Within PBE+D3(BJ), alpha-quartz SiO2 (P3121) is found to have a volume of the conventional unit cell of 110.8 Å³ and a number of formula units Z of 3.
Within PBE+U, Gd11Ni4Ag9 (Cmmm) is found to have a conventional cell volume of 1099 Å³, a number of formula units Z of 2 and a volume per atom of 22.89 Å³.